Calculated properties

| formula | symmetry | system | theory | remark | result |
|---|---|---|---|---|---|
| MgAl<sub>6</sub>O<sub>10</sub> | Cm | interstitial B (B<sub>i</sub>) | r²SCAN | - | lattice volume expansion due to a single boron interstitial 15.7 Å3; net cell magnetic moment change ΔM for one added B atom 0.94 μB |
| Si<sub>14</sub>Sb<sub>15</sub>Se<sub>71</sub> glass | - | - | r2SCAN+rVV10 | a learned potential made the glass; its conductivities tend to be high | Cahill-Pohl lower limit to the thermal conductivity at room temperature 0.25 W m⁻¹ K⁻¹; Cahill minimum lattice thermal conductivity κ<sub>min</sub> at high temperature 0.26 W m⁻¹ K⁻¹; speed of sound (longitudinal) 2.18 km s⁻¹; transverse acoustic velocity 1.15 km s⁻¹ |
| C<sub>12</sub>H<sub>9</sub>Cl<sub>4</sub>NO | P-1 | - | r2SCAN+rVV10 | - | ΔH<sub>f</sub> -0.17 eV atom⁻¹ |
| Sr<sub>2</sub>LuIn<sub>3</sub>O<sub>8</sub> | R-3m | - | PBEsol | - | B<sub>0</sub> 124 GPa |